Calculated properties

compound; symmetry; method; remark; result
monoclinic Cu2 S3 Zr1; C2/m; r²SCAN + spin-orbit coupling; The undoped crystal's own electrons and holes change the coefficient by 10 μV/K or more up to 10¹⁸ per cm³ at 600 K and up to 10¹⁹ at 900 K, and the second set's often at heavier doping and lower temperature too. Those values, of which some even have their sign reversed, hang on the gap, and on giving electrons and holes the same relaxation time. r2SCAN usually makes a gap too narrow; "undoped Seebeck coefficient (best conducting, 600 K) -232 μV/K; undoped Seebeck coefficient (best conducting, 900 K) -192 μV/K; undoped Seebeck coefficient (second, 600 K) -324 μV/K; undoped Seebeck coefficient (second, 900 K) -226 μV/K; undoped Seebeck coefficient (third, 600 K) -257 μV/K"
monoclinic Hg2 Te3 Zn1; Cc; HSE06 + spin-orbit coupling; -; "undoped Seebeck coefficient (third, 300 K) -515 μV/K; undoped Seebeck coefficient (third, 600 K) -248 μV/K; undoped Seebeck coefficient (third, 900 K) -164 μV/K"
rucklidgeite (PbBi2Te4); -; r²SCAN + spin-orbit coupling; The undoped crystal's own electrons and holes change the coefficient by 10 μV/K or more up to 10¹⁹ per cm³ at 300 K, up to 10²⁰ at 600 K and up to 10²⁰ at 900 K, and the second set's often at heavier doping and lower temperature too. Those values hang on the gap, and on giving electrons and holes the same relaxation time. r2SCAN usually makes a gap too narrow. HSE06 gives these bands a gap of 0.11 eV; "undoped Seebeck coefficient (300 K) 12 μV/K; undoped Seebeck coefficient (600 K) 51 μV/K; undoped Seebeck coefficient (900 K) 44 μV/K"
SrBiS2F; P4/nmm; r²SCAN + spin-orbit coupling; The undoped crystal's own electrons and holes change the coefficient by 10 μV/K or more up to 10¹⁸ per cm³ at 600 K and up to 10¹⁹ at 900 K, and the second set's often at heavier doping and lower temperature too. Those values, of which some even have their sign reversed, hang on the gap, and on giving electrons and holes the same relaxation time. r2SCAN usually makes a gap too narrow. HSE06 gives these bands a gap of 0.70 eV; "undoped Seebeck coefficient (a, 300 K) -218 μV/K; undoped Seebeck coefficient (a, 600 K) -140 μV/K; undoped Seebeck coefficient (a, 900 K) -120 μV/K; undoped Seebeck coefficient (c, 900 K) 310 μV/K"
orthorhombic Bi3 Sr2; Pnna; HSE06 + spin-orbit coupling; -; "undoped Seebeck coefficient (300 K) -6 μV/K; undoped Seebeck coefficient (600 K) -11 μV/K; undoped Seebeck coefficient (900 K) -14 μV/K"
orthorhombic B4 Re1 Th1; Cmmm; r²SCAN + spin-orbit coupling; The undoped crystal's own electrons and holes change the coefficient by 10 μV/K or more up to 10²¹ per cm³ at 300 K, up to 10²¹ at 600 K and up to 10²¹ at 900 K, and the second set's often at heavier doping and lower temperature too. Those values, of which some even have their sign reversed, hang on the overlap, and on giving electrons and holes the same relaxation time. r2SCAN can close a real gap. HSE06 gives these bands no gap; "undoped Seebeck coefficient (c, 300 K) -9 μV/K; undoped Seebeck coefficient (c, 600 K) -12 μV/K; undoped Seebeck coefficient (c, 900 K) -15 μV/K"
trigonal Bi2 Ge2 S5; P-3m1; r²SCAN + spin-orbit coupling; The undoped crystal's own electrons and holes change the coefficient by 10 μV/K or more up to 10¹⁹ per cm³ at 600 K and up to 10²⁰ at 900 K, and the second set's often at heavier doping and lower temperature too. Those values hang on the gap, and on giving electrons and holes the same relaxation time. r2SCAN usually makes a gap too narrow. HSE06 gives these bands a gap of 0.62 eV; "undoped Seebeck coefficient (600 K) 99 μV/K; undoped Seebeck coefficient (900 K) 54 μV/K"
tetragonal H2 Na2 Pd1; I4/mmm; r²SCAN + spin-orbit coupling; The undoped crystal's own electrons and holes change the coefficient by 10 μV/K or more up to 10²⁰ per cm³ at 300 K, up to 10²¹ at 600 K and up to 10²¹ at 900 K, and the second set's often at heavier doping and lower temperature too. Those values, of which some even have their sign reversed, hang on the overlap, and on giving electrons and holes the same relaxation time. r2SCAN can close a real gap. HSE06 gives these bands no gap; "undoped Seebeck coefficient (300 K) -28 μV/K; undoped Seebeck coefficient (600 K) -45 μV/K; undoped Seebeck coefficient (900 K) -55 μV/K"